Simulation summary

crystal  space group  system  theory  remark  result
CrP2O8  C2/c  at 300 K  r²SCAN  -  lattice contribution to the thermal conductivity 6.2 W/mK; κL (isotopically pure) 6.2 W/mK; polycrystalline lattice thermal conductivity (100 nm grain size) 4.9 W/mK; phonon thermal diffusivity 3.0 mm²/s; heat capacity at constant volume (Cv) 2.05 MJ/(m³ K); heat-capacity-weighted mean anharmonic linewidth relative to frequency (%) 1.5
MgP2O6 (magnesium metaphosphate)  C2/c  at 300 K  r²SCAN  -  κ_lat (a axis) 2.0 W/mK; lattice thermal conductivity along [010] 2.1 W/mK; c-axis phonon thermal conductivity kph 2.0 W/mK
CoMnSc2O6  P21/c  at 600 K  r2SCAN+U  -  κ_lat (a axis) 2.7 W/mK; lattice thermal conductivity along [010] 2.8 W/mK; c-axis phonon thermal conductivity kph 2.4 W/mK
LiNbO3-type FeScO3  -  at 300 K  r2SCAN+U  -  κ_lat (a axis) 12 W/mK; lattice thermal conductivity along [010] 12 W/mK; c-axis phonon thermal conductivity kph 12 W/mK
rhombohedral chromium tribromide  -  at 600 K  r2SCAN+U+rVV10  -  κ_lat (a axis) 2.7 W/mK; lattice thermal conductivity along [010] 2.7 W/mK; c-axis phonon thermal conductivity kph 0.41 W/mK
spinel magnesium gallate  Fd-3m  at 600 K  r²SCAN  -  lattice contribution to the thermal conductivity 10 W/mK; κL (isotopically pure) 10 W/mK; polycrystalline lattice thermal conductivity (100 nm grain size) 6.0 W/mK; phonon thermal diffusivity 2.7 mm²/s; heat capacity at constant volume (Cv) 3.68 MJ/(m³ K); heat-capacity-weighted mean anharmonic linewidth relative to frequency (%) 3.3
CaPd(BO3)2  R-3  at 300 K  r²SCAN  -  κ_lat (a axis) 17 W/mK; lattice thermal conductivity along [010] 17 W/mK; c-axis phonon thermal conductivity kph 8.2 W/mK
Ca5Se4S  Immm  at 300 K  r2SCAN+rVV10  -  lattice contribution to the thermal conductivity 11 W/mK; κL (isotopically pure) 12 W/mK; polycrystalline lattice thermal conductivity (100 nm grain size) 6.2 W/mK; phonon thermal diffusivity 7.3 mm²/s; heat capacity at constant volume (Cv) 1.56 MJ/(m³ K); heat-capacity-weighted mean anharmonic linewidth relative to frequency (%) 0.81
Ba6TeSe4  Cmcm  at 300 K  r2SCAN+rVV10  metallic, and in good metals electrons carry most of the heat; the lattice part leaves out scattering by electrons, so may be too high  κ_lat (a axis) 2.5 W/mK; lattice thermal conductivity along [010] 1.3 W/mK; c-axis phonon thermal conductivity kph 0.90 W/mK
PrBr3  P63/m  at 300 K  r2SCAN+rVV10  -  lattice contribution to the thermal conductivity 1.9 W/mK; κL (isotopically pure) 1.9 W/mK; polycrystalline lattice thermal conductivity (100 nm grain size) 1.5 W/mK; phonon thermal diffusivity 1.4 mm²/s; heat capacity at constant volume (Cv) 1.33 MJ/(m³ K); heat-capacity-weighted mean anharmonic linewidth relative to frequency (%) 2.1
AgAlSiO4  I-4  at 600 K  r²SCAN  -  κ_lat (a axis) 2.3 W/mK; lattice thermal conductivity along [010] 2.3 W/mK; c-axis phonon thermal conductivity kph 2.1 W/mK
SrZr3O4F6  Fm-3m  at 600 K  r²SCAN  -  lattice contribution to the thermal conductivity 1.9 W/mK; κL (isotopically pure) 1.9 W/mK; polycrystalline lattice thermal conductivity (100 nm grain size) 1.7 W/mK; phonon thermal diffusivity 0.56 mm²/s; heat capacity at constant volume (Cv) 3.34 MJ/(m³ K); heat-capacity-weighted mean anharmonic linewidth relative to frequency (%) 4.8
NaCl-type terbium monosulfide  -  at 300 K  r²SCAN  metallic, and in good metals electrons carry most of the heat; the lattice part leaves out scattering by electrons, so may be too high  lattice contribution to the thermal conductivity 58 W/mK; κL (isotopically pure) 58 W/mK; polycrystalline lattice thermal conductivity (100 nm grain size) 14 W/mK; phonon thermal diffusivity 32 mm²/s; heat capacity at constant volume (Cv) 1.80 MJ/(m³ K); heat-capacity-weighted mean anharmonic linewidth relative to frequency (%) 0.48
AlB2-type HfB2  P6/mmm  at 600 K  r²SCAN  metallic, and in good metals electrons carry most of the heat; by r2SCAN, their part is 140 W/(m K) at 300 K; the lattice part leaves out scattering by electrons, so may be too high  κ_lat (a axis) 41 W/mK; lattice thermal conductivity along [010] 41 W/mK; c-axis phonon thermal conductivity kph 36 W/mK
barium strontium magnesium antimonide BaSrMgSb2  Cmc21  at 600 K  r2SCAN+rVV10  -  lattice contribution to the thermal conductivity 0.97 W/mK; κL (isotopically pure) 0.98 W/mK; polycrystalline lattice thermal conductivity (100 nm grain size) 0.81 W/mK; phonon thermal diffusivity 0.84 mm²/s; heat capacity at constant volume (Cv) 1.16 MJ/(m³ K); heat-capacity-weighted mean anharmonic linewidth relative to frequency (%) 3.3
francium nickel cobalt fluoride FrNiCoF6  Imma  at 300 K  r2SCAN+U  -  κ_lat (a axis) 1.5 W/mK; lattice thermal conductivity along [010] 1.6 W/mK; c-axis phonon thermal conductivity kph 1.5 W/mK
BaAlSi5O2N7  P1  at 300 K  r²SCAN  -  lattice contribution to the thermal conductivity 7.0 W/mK; κL (isotopically pure) 7.0 W/mK; polycrystalline lattice thermal conductivity (100 nm grain size) 5.9 W/mK; phonon thermal diffusivity 3.5 mm²/s; heat capacity at constant volume (Cv) 1.99 MJ/(m³ K); heat-capacity-weighted mean anharmonic linewidth relative to frequency (%) 0.92
WAl4  Cm  at 300 K  r²SCAN  metallic, and in good metals electrons carry most of the heat; the lattice part leaves out scattering by electrons, so may be too high  κ_lat (a axis) 6.0 W/mK; lattice thermal conductivity along [010] 2.9 W/mK; c-axis phonon thermal conductivity kph 5.0 W/mK
Y4N2S3  C2/m  at 600 K  r²SCAN  -  lattice contribution to the thermal conductivity 4.4 W/mK; κL (isotopically pure) 4.4 W/mK; polycrystalline lattice thermal conductivity (100 nm grain size) 3.2 W/mK; phonon thermal diffusivity 2.4 mm²/s; heat capacity at constant volume (Cv) 1.87 MJ/(m³ K); heat-capacity-weighted mean anharmonic linewidth relative to frequency (%) 2.4
Mg2SnGeN4  Pmn21  at 300 K  r²SCAN  -  κ_lat (a axis) 59 W/mK; lattice thermal conductivity along [010] 42 W/mK; c-axis phonon thermal conductivity kph 55 W/mK
D0a NbPt3  -  at 600 K  r²SCAN  metallic, and in good metals electrons carry most of the heat; the lattice part leaves out scattering by electrons, so may be too high  κ_lat (a axis) 2.4 W/mK; lattice thermal conductivity along [010] 2.6 W/mK; c-axis phonon thermal conductivity kph 2.0 W/mK
NiIrTeO6  P-31c  at 600 K  r2SCAN+U  -  lattice contribution to the thermal conductivity 4.4 W/mK; κL (isotopically pure) 4.5 W/mK; polycrystalline lattice thermal conductivity (100 nm grain size) 3.3 W/mK; phonon thermal diffusivity 1.3 mm²/s; heat capacity at constant volume (Cv) 3.44 MJ/(m³ K); heat-capacity-weighted mean anharmonic linewidth relative to frequency (%) 3.1
AcHS  P63/mmc  at 300 K  r²SCAN  -  κ_lat (a axis) 8.6 W/mK; lattice thermal conductivity along [010] 8.6 W/mK; c-axis phonon thermal conductivity kph 7.7 W/mK
calcium metagermanate perovskite  Pnma  at 300 K  r²SCAN  -  κ_lat (a axis) 8.8 W/mK; lattice thermal conductivity along [010] 9.2 W/mK; c-axis phonon thermal conductivity kph 8.4 W/mK